Computed values

Task: estimate the DFT (r2SCAN) result for Nb$_{2}$RbO$_{4}$ (#59) (remark: the magnetic order is undecided).
Answer: magnetic moment per formula unit 0.00 μB

Q: What does DFT (r2SCAN) give for ZnBeLi$_{5}$Ge$_{2}$ (#156)?
A: The total spin moment is 0.00 μB/formula unit.

Task: estimate the DFT (r2SCAN) result for MnCs$_{3}$H$_{5}$ (#140).
Answer: magnetic moment 0.00 μB/formula unit

Q: What does DFT (r2SCAN) give for In$_{2}$SiO$_{4}$F$_{2}$ (#62)?
A: The net moment is 0.00 μB/formula unit.

Task: estimate the hybrid DFT (HSE06) result for VSc$_{3}$O$_{6}$ (#146) (remark: another spin order may be lower).
Answer: magnetic moment per formula unit 2.0 μB

Q: What does DFT (r2SCAN) give for ReWAlO$_{8}$ (#10)?
A: The total spin moment per formula unit is 0.00 μB.

Task: estimate the DFT (r2SCAN) result for BaScF (P4mm) (remark: the magnetic order is undecided).
Answer: total magnetization 0.38 μB per formula unit

Q: What does DFT (r2SCAN) give for Mn2Pd7Au2 (Imm2)?
A: The net moment per formula unit is 0.00 μB.

Task: estimate the DFT (PBE) result for HgAu$_{2}$Cs$_{2}$ (#139).
Answer: magnetic moment 0.00 μB/formula unit

Task: estimate the DFT (r2SCAN) result for Zn$_{6}$Mg$_{7}$TlTe$_{7}$Se$_{7}$ (#146).
Answer: total magnetic moment 0.00 μB/formula unit

Task: estimate the DFT (PBEsol) result for Co$_{2}$Nb (#63) (remark: another spin order may be lower).
Answer: magnetic moment per formula unit 0.69 μB

Task: estimate the hybrid DFT (HSE06) result for Fe6ZnSi (P4/mmm) (remark: another spin order may be lower).
Answer: net magnetic moment 16.75 μB/formula unit

Task: estimate the DFT (r2SCAN) result for FeMnY$_{2}$O$_{6}$ (#14).
Answer: net moment 4.0 μB/formula unit

Q: What does r2SCAN+rVV10 give for Pr3GeN (Pm-3m) (remark: 4f moments left out)?
A: The net magnetic moment is 0.00 μB per formula unit.

Task: estimate the r2SCAN+rVV10 result for chalcopyrite InAuS$_{2}$.
Answer: net magnetic moment 0.00 μB per formula unit

Task: estimate the r2SCAN+U result for VCrF$_{8}$ (#2).
Answer: magnetic moment per formula unit 0.00 μB

Q: What does hybrid DFT (HSE06) give for Na2CdZnP2 (P21/m)?
A: The magnetic moment is 0.00 μB per formula unit.

Q: What does DFT (r2SCAN) give for Pd$_{7}$Fe (#139)?
A: The total magnetic moment is 5.77 μB/formula unit.

Task: estimate the r2SCAN+D4 result for AlGeTe$_{3}$ (#2).
Answer: magnetic moment per formula unit 0.00 μB

Q: What does DFT (r2SCAN) give for WZr$_{2}$Sc$_{6}$C$_{8}$ (#162)?
A: The net moment per formula unit is 0.00 μB.

Q: What does r2SCAN+rVV10 give for K2CeScTe4 (P2/m)?
A: The magnetic moment is 0.00 μB/formula unit.

Task: estimate the PBE+U result for Sr2MoVO6 (Fmm2).
Answer: net magnetic moment 0.00 μB/formula unit

Task: estimate the HSE12 result for La3FeRu2Co6 (C2/m) (remark: another spin order may be lower).
Answer: total magnetic moment 13.59 μB per formula unit

Q: What does DFT (r2SCAN) give for β-Zn$_{2}$P$_{2}$O$_{7}$?
A: The total magnetization is 0.00 μB per formula unit.